NbPtPd4 [Cmmm]; PET-MAD-S 1.6 (machine-learned potential); unit cell volume (12 atoms): 184.6 Å³
WTe2 [Pnma]; r2SCAN+rVV10; volume of the unit cell (12 atoms): 316.3 Å³; volume per atom: 26.36 Å³
MnPt2 [Immm]; r2SCAN meta-GGA (remark: not the ground state); unit cell volume (Z = 2): 90.45 Å³
Sc3CrO6 [R-3]; rVV10; cell volume V (hexagonal axes): 699.0 Å³; number of atoms in the cell: 60; volume per atom: 11.65 Å³